DFT results

Compound & Space group & Functional & Result \\
\hline
orthorhombic Cs$_{2}$AgTaS$_{4}$ & Fddd, no. 70 & r²SCAN+rVV10 & root mean square displacement (RMSD) of Ta along the crystallographic a axis at 298 K 0.100 Å; root-mean-square displacement of tantalum atoms along b at 298 K 0.133 Å; 298 K rms displacement ⟨u_c²⟩^(1/2) of tantalum atoms 0.138 Å; root mean square displacement (RMSD) of S along the crystallographic a axis at 298 K 0.133 Å; root-mean-square displacement of sulfur atoms along b at 298 K 0.166 Å; 298 K rms displacement ⟨u_c²⟩^(1/2) of sulfur atoms 0.168 Å \\
wurtzite-stannite copper zinc silicon selenide & - & r²SCAN & root mean square displacement (RMSD) of Cu along the crystallographic a axis at 298 K 0.128 Å; root-mean-square displacement of copper atoms along b at 298 K 0.129 Å; 298 K rms displacement ⟨u_c²⟩^(1/2) of copper atoms 0.119 Å; root mean square displacement (RMSD) of Zn along the crystallographic a axis at 298 K 0.117 Å; root-mean-square displacement of zinc atoms along b at 298 K 0.115 Å; 298 K rms displacement ⟨u_c²⟩^(1/2) of zinc atoms 0.111 Å \\
tetragonal CsNi(CN)$_{2}$Cl & I4/mmm, no. 139 & r²SCAN & 298 K rms displacement ⟨u_c²⟩^(1/2) of cesium atoms 0.209 Å; rms thermal displacement of Cs atoms normal to the c axis at 298 K 0.166 Å; 298 K rms displacement ⟨u_c²⟩^(1/2) of nickel atoms 0.160 Å; rms thermal displacement of Ni atoms normal to the c axis at 298 K 0.089 Å; 298 K rms displacement ⟨u_c²⟩^(1/2) of carbon atoms 0.159 Å; rms thermal displacement of C atoms normal to the c axis at 298 K 0.106 Å \\
orthorhombic Ca$_{5}$Sb$_{2}$Te$_{2}$ & Cmce, no. 64 & r²SCAN+rVV10 & root mean square displacement (RMSD) of Ca along the crystallographic a axis at 298 K 0.106 Å; root-mean-square displacement of calcium atoms along b at 298 K 0.116 Å; 298 K rms displacement ⟨u_c²⟩^(1/2) of calcium atoms 0.115 Å; root mean square displacement (RMSD) of Sb along the crystallographic a axis at 298 K 0.100 Å; root-mean-square displacement of antimony atoms along b at 298 K 0.090 Å; 298 K rms displacement ⟨u_c²⟩^(1/2) of antimony atoms 0.089 Å \\
tetragonal Sr$_{4}$BiAsO & I4mm, no. 107 & r²SCAN+rVV10 & 298 K rms displacement ⟨u_c²⟩^(1/2) of oxygen atoms 0.117 Å; rms thermal displacement of O atoms normal to the c axis at 298 K 0.085 Å \\
monoclinic BaTi$_{2}$F$_{10}$ & C2/c, no. 15 & r²SCAN & root mean square displacement (RMSD) of F along the crystallographic a axis at 298 K 0.138 Å; root-mean-square displacement of fluorine atoms along b at 298 K 0.124 Å; 298 K rms displacement ⟨u_c²⟩^(1/2) of fluorine atoms 0.129 Å \\
monoclinic NiGeSe$_{3}$ & C2/m, no. 12 & r²SCAN+rVV10 & root mean square displacement (RMSD) of Se along the crystallographic a axis at 298 K 0.150 Å; root-mean-square displacement of selenium atoms along b at 298 K 0.093 Å; 298 K rms displacement ⟨u_c²⟩^(1/2) of selenium atoms 0.124 Å \\
bertrandite (Be$_{4}$Si$_{2}$O$_{7}$(OH)$_{2}$) & - & r²SCAN & root mean square displacement (RMSD) of Si along the crystallographic a axis at 298 K 0.061 Å; root-mean-square displacement of silicon atoms along b at 298 K 0.059 Å; 298 K rms displacement ⟨u_c²⟩^(1/2) of silicon atoms 0.056 Å; root mean square displacement (RMSD) of O along the crystallographic a axis at 298 K 0.076 Å; root-mean-square displacement of oxygen atoms along b at 298 K 0.077 Å; 298 K rms displacement ⟨u_c²⟩^(1/2) of oxygen atoms 0.076 Å \\
CuCoSnS4 & Imma & r²SCAN & root mean square displacement (RMSD) of Sn along the crystallographic a axis at 298 K 0.084 Å; root-mean-square displacement of tin atoms along b at 298 K 0.074 Å; 298 K rms displacement ⟨u_c²⟩^(1/2) of tin atoms 0.076 Å; root mean square displacement (RMSD) of S along the crystallographic a axis at 298 K 0.075 Å; root-mean-square displacement of sulfur atoms along b at 298 K 0.078 Å; 298 K rms displacement ⟨u_c²⟩^(1/2) of sulfur atoms 0.075 Å \\
Co2(TeO3)F2 & Pnma & r²SCAN+U & root mean square displacement (RMSD) of Co along the crystallographic a axis at 298 K 0.078 Å; root-mean-square displacement of cobalt atoms along b at 298 K 0.077 Å; 298 K rms displacement ⟨u_c²⟩^(1/2) of cobalt atoms 0.080 Å; root mean square displacement (RMSD) of Te along the crystallographic a axis at 298 K 0.073 Å; root-mean-square displacement of tellurium atoms along b at 298 K 0.070 Å; 298 K rms displacement ⟨u_c²⟩^(1/2) of tellurium atoms 0.078 Å \\
orthorhombic cesium chromate & Pnma, no. 62 & r²SCAN & root mean square displacement (RMSD) of O along the crystallographic a axis at 298 K 0.165 Å; root-mean-square displacement of oxygen atoms along b at 298 K 0.169 Å; 298 K rms displacement ⟨u_c²⟩^(1/2) of oxygen atoms 0.169 Å \\
Ag3TaSe2S2 & Cmm2 & r²SCAN+rVV10 & root mean square displacement (RMSD) of Se along the crystallographic a axis at 298 K 0.138 Å; root-mean-square displacement of selenium atoms along b at 298 K 0.163 Å; 298 K rms displacement ⟨u_c²⟩^(1/2) of selenium atoms 0.154 Å; root mean square displacement (RMSD) of S along the crystallographic a axis at 298 K 0.161 Å; root-mean-square displacement of sulfur atoms along b at 298 K 0.134 Å; 298 K rms displacement ⟨u_c²⟩^(1/2) of sulfur atoms 0.148 Å \\
triclinic BaSc$_{2}$(P$_{2}$O$_{7}$)$_{2}$ & P$\bar{1}$, no. 2 & r²SCAN & root mean square displacement (RMSD) of Ba along the crystallographic a axis at 298 K 0.136 Å; root-mean-square displacement of barium atoms along b at 298 K 0.106 Å; 298 K rms displacement ⟨u_c²⟩^(1/2) of barium atoms 0.137 Å; root mean square displacement (RMSD) of Sc along the crystallographic a axis at 298 K 0.074 Å; root-mean-square displacement of scandium atoms along b at 298 K 0.069 Å; 298 K rms displacement ⟨u_c²⟩^(1/2) of scandium atoms 0.079 Å \\
YAB (YAB) & R32, no. 155 & r²SCAN & 298 K rms displacement ⟨u_c²⟩^(1/2) of yttrium atoms 0.070 Å; rms thermal displacement of Y atoms normal to the c axis at 298 K 0.073 Å; 298 K rms displacement ⟨u_c²⟩^(1/2) of aluminum atoms 0.061 Å; rms thermal displacement of Al atoms normal to the c axis at 298 K 0.057 Å; 298 K rms displacement ⟨u_c²⟩^(1/2) of boron atoms 0.070 Å; rms thermal displacement of B atoms normal to the c axis at 298 K 0.059 Å \\
orthorhombic BaY$_{2}$S$_{4}$ & Pnma, no. 62 & r²SCAN+rVV10 & root mean square displacement (RMSD) of Ba along the crystallographic a axis at 298 K 0.094 Å; root-mean-square displacement of barium atoms along b at 298 K 0.087 Å; 298 K rms displacement ⟨u_c²⟩^(1/2) of barium atoms 0.097 Å; root mean square displacement (RMSD) of Y along the crystallographic a axis at 298 K 0.089 Å; root-mean-square displacement of yttrium atoms along b at 298 K 0.082 Å; 298 K rms displacement ⟨u_c²⟩^(1/2) of yttrium atoms 0.085 Å \\
orthorhombic ordered Sr$_{0.25}$Ca$_{0.75}$S & Cmmm, no. 65 & r²SCAN & root mean square displacement (RMSD) of S along the crystallographic a axis at 298 K 0.088 Å; root-mean-square displacement of sulfur atoms along b at 298 K 0.088 Å; 298 K rms displacement ⟨u_c²⟩^(1/2) of sulfur atoms 0.088 Å \\
monoclinic La$_{2}$CuP$_{2}$O & C2/m, no. 12 & r²SCAN & root mean square displacement (RMSD) of P along the crystallographic a axis at 298 K 0.079 Å; root-mean-square displacement of phosphorus atoms along b at 298 K 0.090 Å; 298 K rms displacement ⟨u_c²⟩^(1/2) of phosphorus atoms 0.080 Å; root mean square displacement (RMSD) of O along the crystallographic a axis at 298 K 0.092 Å; root-mean-square displacement of oxygen atoms along b at 298 K 0.081 Å; 298 K rms displacement ⟨u_c²⟩^(1/2) of oxygen atoms 0.084 Å \\
β-Na2S2 & P63/mmc & r²SCAN & 298 K rms displacement ⟨u_c²⟩^(1/2) of sodium atoms 0.152 Å; rms thermal displacement of Na atoms normal to the c axis at 298 K 0.138 Å; 298 K rms displacement ⟨u_c²⟩^(1/2) of sulfur atoms 0.121 Å; rms thermal displacement of S atoms normal to the c axis at 298 K 0.129 Å \\
Rb3TlIn2O6 & C2/m & r²SCAN & root mean square displacement (RMSD) of In along the crystallographic a axis at 298 K 0.067 Å; root-mean-square displacement of indium atoms along b at 298 K 0.067 Å; 298 K rms displacement ⟨u_c²⟩^(1/2) of indium atoms 0.078 Å; root mean square displacement (RMSD) of O along the crystallographic a axis at 298 K 0.084 Å; root-mean-square displacement of oxygen atoms along b at 298 K 0.084 Å; 298 K rms displacement ⟨u_c²⟩^(1/2) of oxygen atoms 0.086 Å \\
YHfSbO6 & P-31c & r²SCAN & 298 K rms displacement ⟨u_c²⟩^(1/2) of yttrium atoms 0.063 Å; rms thermal displacement of Y atoms normal to the c axis at 298 K 0.072 Å; 298 K rms displacement ⟨u_c²⟩^(1/2) of hafnium atoms 0.082 Å; rms thermal displacement of Hf atoms normal to the c axis at 298 K 0.057 Å; 298 K rms displacement ⟨u_c²⟩^(1/2) of antimony atoms 0.065 Å; rms thermal displacement of Sb atoms normal to the c axis at 298 K 0.054 Å \\
orthorhombic Gd$_{2}$WO$_{6}$ & P2$_{1}$2$_{1}$2$_{1}$, no. 19 & r²SCAN & root mean square displacement (RMSD) of O along the crystallographic a axis at 298 K 0.088 Å; root-mean-square displacement of oxygen atoms along b at 298 K 0.088 Å; 298 K rms displacement ⟨u_c²⟩^(1/2) of oxygen atoms 0.083 Å \\
hexagonal Zr$_{5}$CSb$_{3}$ & P6$_{3}$/mcm, no. 193 & r²SCAN & 298 K rms displacement ⟨u_c²⟩^(1/2) of zirconium atoms 0.077 Å; rms thermal displacement of Zr atoms normal to the c axis at 298 K 0.069 Å; 298 K rms displacement ⟨u_c²⟩^(1/2) of carbon atoms 0.070 Å; rms thermal displacement of C atoms normal to the c axis at 298 K 0.078 Å; 298 K rms displacement ⟨u_c²⟩^(1/2) of antimony atoms 0.080 Å; rms thermal displacement of Sb atoms normal to the c axis at 298 K 0.065 Å \\
monoclinic CuScS$_{2}$ & C2/m, no. 12 & r²SCAN & root mean square displacement (RMSD) of S along the crystallographic a axis at 298 K 0.080 Å; root-mean-square displacement of sulfur atoms along b at 298 K 0.082 Å; 298 K rms displacement ⟨u_c²⟩^(1/2) of sulfur atoms 0.084 Å \\
Ca3MoN3 & Cmcm & r²SCAN & root mean square displacement (RMSD) of N along the crystallographic a axis at 298 K 0.080 Å; root-mean-square displacement of nitrogen atoms along b at 298 K 0.087 Å; 298 K rms displacement ⟨u_c²⟩^(1/2) of nitrogen atoms 0.090 Å \\